First-principles data

Task: estimate the r2SCAN+rVV10 with HSE06 band edges result for I4/m Nb5Se4(110) deposited on I4/mmm Ba2ZrS4(001) (remark: this method failed a lab check: a barrier's change between two metals on one substrate).
Answer: electron injection barrier -0.21 eV and hole injection barrier 1.57 eV

Q: What does r²SCAN give for NbSn2 (Fddd)?
A: The electron-phonon coupling strength is 1.37, the share of the total EPC constant due to the three lowest-frequency phonon branches is 67 %, the superconducting critical temperature Tc is 6.5 K, the superconducting critical temperature Tc (anisotropic calculation) is 7.1 K, the superconducting transition temperature from the McMillan formula is 6.5 K and the Tc^AD is 7.2 K.
In experiments on NbSn2 (Fddd), the superconducting temperature is 2.68 K.

Task: estimate the r2SCAN+rVV10 shifted to the HSE06 gap result for orthorhombic SiPBr (No. 31).
Answer: optical absorption edge at 1 μm⁻¹ (direct transitions only) 3.31 eV, calculated onset–gap separation (E_onset − E_gap) 0.44 eV, optical absorption edge at 10 μm⁻¹ (direct transitions only) 3.82 eV, direct optical absorption coefficient α at λ = 589 nm 0.00 per μm and ideal solar cell efficiency for a 0.5 μm thick absorber with direct absorption only 2.3 %

Q: What does r2SCAN+rVV10 and HSE06 give for triclinic C2H4CuN8O2 (No. 2)?
A: The ion-clamped dielectric constant is 2.91, the ε_ion is 1.62, the index of refraction (n) is 1.71, the n_max − n_min is 0.327, the below-gap reflectance is 0.068 and the electronic polarisability is 14.8 Å³ per formula unit.

Task: estimate the r²SCAN result for trigonal PtMn2Sb6 (No. 162).
Answer: DOS at the Fermi level (SOC included) 0.32 per eV per atom

Task: estimate the r²SCAN result for rhombohedral Al4Ta2C5 (No. 166).
Answer: reflectance at 450 nm 40 %, reflectance at 550 nm 31 %, reflectance at 633 nm 29 % and reflectance at 650 nm 28 %

Task: estimate the r²SCAN result for tetragonal AuCuBa2O4 (No. 123) (-2% equibiaxial strain in (100)).
Answer: total magnetic moment per atom 0.06 Bohr magnetons per atom

Task: estimate the r²SCAN result for perovskite caesium calcium hydride (No. 221) (300 K).
Answer: κ_lat 6.9 W/m-K, lattice thermal conductivity without isotope scattering 7.5 W/m-K, polycrystalline lattice thermal conductivity (100 nm grain size) 4.7 W/m-K, lattice thermal diffusivity (D_lat) 5.0 mm²/s, CV/V 1.38 MJ/(m³ K) and heat-capacity-weighted relative anharmonic linewidth (% of phonon frequency) 4.9

Task: estimate the HSE06 result for tetragonal InRbF2Cl2 (No. 123) (fixed CsInF2Cl2 cell).
Answer: calculated bandgap energy 4.80 eV

Q: What does HSE06 give for the Ga_Al-V_Al complex in theta-aluminium oxide?
A: The total magnetic moment in charge state +1 is 4 μ_B, the total magnetic moment in charge state -1 is 2 μ_B and the total magnetic moment in charge state -2 is 1 μ_B.

Task: estimate the r2SCAN+rVV10 result for trigonal VOSe (No. 156).
Answer: 400–700 nm absorption cross section per volume of a sphere in water in the small-particle limit 16 μm²/μm³ and 700–1350 nm absorption cross section per volume of a sphere in water in the small-particle limit 6.2 μm²/μm³

Task: estimate the r2SCAN+rVV10 result for C10H16O5 (P-1).
Answer: effective mass of electrons 5.50 m_0

Q: What does PBEsol give for orthorhombic ordered InBr0.5Cl0.5 (No. 59) (superlattice with a 4 + 4 repeat) (remark: doubtful)?
A: The effective mass of electrons is 0.24 m_0.

Task: estimate the r²SCAN result for tetragonal Ba2Cu2Cm2Ti2O11 (No. 123).
Answer: volume per atom 12.7 Å^3/atom

Task: estimate the TM result for tetragonal TiHf4N4(001) surface (No. 87) (6.8 Å thick) (remark: doubtful: it includes the strain energy of another functional's geometry).
Answer: specific surface energy 1.89 J m-2

Task: estimate the r2SCAN+rVV10 result for orthorhombic Ag2GeTeS2 (No. 44).
Answer: electron effective mass for density of states calculations 0.13 m_0, effective density of states in the conduction band at room temperature 1.2e+18 cm⁻³, energy difference between the first and second conduction bands 1.50 eV, effective mass of a hole (m*h) 0.39 m_0, hole DOS mass mdh 0.85 m_0 and valence-band effective DOS at room temperature 2e+19 cm⁻³

Q: What does r²SCAN give for monoclinic Cr3Se4(20-1) surface (Se termination above Cr)?
A: The work function Φ is 4.74 eV.

Task: estimate the r²SCAN result for a chemically disordered alloy of In0.65Sc0.35NbO4 (No. 13).
Answer: mixing enthalpy 2.3 meV atom⁻¹, mixing enthalpy interaction parameter 0.060 eV per shared site, crystal density 5.73 g cm⁻³ and excess volume over the linear Vegard interpolation between end members 0.0 %

Q: What does r²SCAN give for Ra3Mo2O6N2 (R-3m)?
A: The E_above_hull is 0.0 meV atom⁻¹, the cohesive energy per atom is 5.54 eV atom⁻¹, the crystal density is 6.99 g cm⁻³ and the formation energy with SOC is -2.289 eV atom⁻¹.

Q: What does r2SCAN with HSE06 band edges give for F on O's site in SrZn2(AsO4)2 (P21/c) (site 4e at 0.42 0.21 0.57, in the growth that favours it most)?
A: The formation energy ΔEf with the Fermi level at the center of the bandgap is 0.96 eV.

Task: estimate the r²SCAN result for cubic RhCoMgGe (No. 216).
Answer: plasma energy ħω_p 3.33 eV, rms Fermi velocity ⟨v_F²⟩^(1/2) 4.93 ×10⁵ m/s and ρ·λ 23.5 ×10⁻¹⁶ Ω m²

Q: What does r²SCAN give for the neutral V_Se defect (site 4 of 7) in rhombohedral HgCd6Se7 (No. 160) (42-atom supercell, referenced to the pure elements)?
A: The E_form is 3.06 eV.

Q: What does r2SCAN+rVV10 with HSE06 band edges give for the Se_i defect in orthorhombic ordered Cd0.5Zn0.5Se (No. 31)?
A: The (1+/0) CTL above the VBM is 0.25 eV and the (1+/0) CTL below the CBM is 1.60 eV.

Task: estimate the r²SCAN result for rhombohedral CuLi2NaF6 (No. 146).
Answer: electron effective mass for density of states calculations 21 m_0, effective density of states in the conduction band at room temperature 2.4e+21 cm⁻³, energy distance to the next-lowest conduction band with the same spin orientation 0.01 eV, effective mass of a hole (m*h) 34 m_0, hole DOS mass mdh 25 m_0 and valence-band effective DOS at room temperature 3.1e+21 cm⁻³

Task: estimate the r²SCAN result for a-Ti55Zr18Ir11B16 (remark: a learned potential made the glass).
Answer: mass per unit volume 6.767 g cm⁻³, ⟨CN⟩ 11.997, average bond distance 2.829 Å and energy of formation from the elements -0.306 eV atom⁻¹

Task: estimate the r2SCAN+U result for CuTi2O5 (Cmcm).
Answer: ΔHf -2.60 eV atom⁻¹

Q: What does r²SCAN give for trigonal NiTaAs2 (No. 164)?
A: The Ta 5d orbital occupancy per atom is 4.2, the centre of gravity of the occupied Ta 5d states with respect to the Fermi energy is -3.00 eV, the Ni 3d orbital occupancy per atom is 8.8, the centre of gravity of the occupied Ni 3d states with respect to the Fermi energy is -2.41 eV, the As 4s orbital occupancy per atom is 1.6 and the centre of gravity of the occupied As 4s states with respect to the Fermi energy is -11.95 eV.

Task: estimate the r2SCAN with HSE06 band edges result for the F_O defect in tetragonal ordered Zr0.75Ti0.25O2 (No. 121) (on the 8i (0.21, 0.21, 0.16) site) (remark: further charges may be stable).
Answer: photoluminescence linewidth at room temperature for recombination of a valence-band hole with the defect in charge state 0 0.63 eV

Q: What does r²SCAN give for TmPtSi (Pnma)?
A: The B0 is 149 GPa.

Task: estimate the r2SCAN (on a learned potential's structures, which DFT didn't relax again where its forces were small, with any size correction from that potential's own relaxations) result for tetragonal hafnium germanate (No. 88) (ion: Cu, by: interstitial, directions: 1) (remark: here with no correction for the supercell's size).
Answer: migration energy Em of Cu_i along the easiest route 0.771 eV

Task: estimate the r2SCAN+rVV10 result for the Cu(001)/Si-terminated Mo5Si3(110) interface.
Answer: ideal work of separation (W_sep) 3.19 J m-2, interfacial work of adhesion (bounded above by 2γ of the metal) 3.19 J m-2, contact angle θ 54 degrees and interfacial distance 1.38 Å

Task: estimate the r2SCAN+rVV10 result for monoclinic Sn2MgPbBr8 (No. 10).
Answer: effective mass of electrons at an angle of 13° to [101] 0.34 m_0, electron m* (∥ b) 0.81 m_0 and effective mass of electrons at an angle of 16° to [10−1] 1.1 m_0